Calculated properties

PET-OMat-S (machine-learned potential) predicts that Ni1 P3 Si2 [Cm] has a unit cell volume of 420.3 Å³ and a number of formula units Z of 4.